Computed values

r2SCAN meta-GGA run on FeLa₂Mn₃Si₄ (space group P4̄m2) finished: DOS(EF) = 0.27 per eV per atom
r2SCAN meta-GGA run on AlAs₃N₃P (space group P3m1) finished: minimum optical phonon frequency ω_min at the Γ point (imaginary modes negative) = -55.93 cm⁻¹
r2SCAN+rVV10 run on C₁₅H₁₂Cl₄N₄S₄ (space group C2/c) finished: distance to the convex hull = 326 meV per atom, cohesive energy per atom = 4.64 eV atom⁻¹, mass density = 1.74 g/cm^3
r2SCAN meta-GGA run on B₂GdRu₂ (space group Fddd) finished: mean Bader charge on gadolinium atoms = 1.67 e, mean Bader charge on ruthenium atoms = -0.48 e, mean Bader charge on boron atoms = -0.35 e
r2SCAN meta-GGA run on OPt₂Zr₄ (space group I4/mmm) finished: dNN(Zr–O) = 2.16 Å, dNN(Zr–Pt) = 2.53 Å
r2SCAN+rVV10 run on Pa₂Pb₃Se₈ (space group C2/m), neutral Pb vacancy (V_Pb), 2a site (0, 0, 0), Pb-rich conditions finished: unrelaxed defect formation energy = 2.31 eV, change in total magnetic moment = 0.0 μ_B
r2SCAN meta-GGA run on MnNb₂Ti (space group I4/mmm) finished: width of the hyperbolic region = 0.00 eV, average interband ε₂ between 800 and 2500 nm = 47
r2SCAN+rVV10 run on CuSiF₆·4H₂O(010) slab (space group P2₁/c), H termination above H and O finished: calculated band gap energy at the crystal face = 1.58 eV
r2SCAN meta-GGA run on Au₇GaZn₂ (space group C2/c) finished: n(Ga 4p) per atom summed over filled states = 2.7, occupied Ga 4p band center relative to the Fermi level = -4.29 eV
r2SCAN meta-GGA run on Er₃Ru₄Si₁₂ (space group Cmce) finished: elastic constant C11 = 319 GPa, elastic constant C12 = 90.3 GPa, elastic constant C13 = 89.9 GPa, elastic constant C22 = 312 GPa, elastic constant C23 = 66.6 GPa, elastic constant C33 = 313 GPa
r2SCAN meta-GGA run on PW₃(101) slab (space group I4̄2m), half a plane of P termination above W finished: isotropic surface stress f (tensile positive) = 2.9 N/m
N12 run on WC-type MoN (space group P6̄m2) finished: minimum optical phonon frequency ω_min at the Γ point (imaginary modes negative) = 505.8 cm⁻¹
r2SCAN+rVV10 run on S₅SeSn₂W (space group P3m1) finished: minimum optical phonon frequency ω_min at the Γ point (imaginary modes negative) = 21.57 cm⁻¹
r2SCAN meta-GGA run on IrO₈Ru₃ (space group Immm), evaluated at temperature T = 300 K finished: phononic part of the thermal conductivity = 68 W m⁻¹ K⁻¹, κL (isotopically pure) = 72 W m⁻¹ K⁻¹, lattice thermal conductivity at a crystallite size of 100 nm = 26 W m⁻¹ K⁻¹, phonon thermal diffusivity Dph = 24 mm²/s, isochoric volumetric heat capacity = 2.79 MJ/(m³ K), anharmonic phonon linewidth as a percentage of phonon frequency (weighted by heat capacity) = 0.35
r2SCAN meta-GGA run on Mn₂O₆Zn (space group P3̄1m) finished: N(E) within ~0.2 eV of EF = 0.411 states/eV per atom, electron spin polarization in an energy window around EF = 100 %, G_Hill = 61.14 GPa, isotropic Young's modulus in the Voigt–Reuss–Hill (VRH) scheme = 163.1 GPa, C11 = 306.8 GPa, C12 = 130.2 GPa
HSE06 hybrid DFT run on Bi₆GeSe₁₀ (space group R3̄m) finished: calculated energy band gap = 0.84 eV